Calculated properties

crystal	space group	functional	remark	unit cell volume [Å³]	number of formula units Z
trigonal MnNiSb2	P-3m1	HSE12	not the ground state	82.61	1